Simulation summary

Crystal, Space group, Method, Remark, Result
K₃NaAg₂SbBi, P1, r²SCAN, -, unit-cell volume (16 atoms) 528.3 Å³; volume per atom 33.02 Å³
CsBeAs, C2/m, PET-MAD-S 1.6 (machine-learned potential), -, unit-cell volume (12 atoms) 352.2 Å³
Zr₂CN, P4/mmm, GGA-PBE, -, unit-cell volume (Z = 1) 50.39 Å³
InAlN₂, Pmc2₁, r²SCAN, -, unit-cell volume 102.1 Å³; number of formula units Z 2
Sn₂GeSiO₈, I4̄, GGA-PBEsol, -, unit-cell volume 242.1 Å³; number of formula units Z 2
potassium cuprate(III) (KCuO₂), Cmcm, PET-MAD-S 1.6 (machine-learned potential), -, unit-cell volume 278.9 Å³; number of atoms in the cell 16; volume per atom 17.43 Å³
CrFe₃, Pm3̄m, GGA-PBEsol, doubtful, unit-cell volume 41.56 Å³; number of atoms in the cell 4
zinc cyanamide (ZnCN₂), I4̄2d, r²SCAN, -, unit-cell volume (32 atoms) 417.7 Å³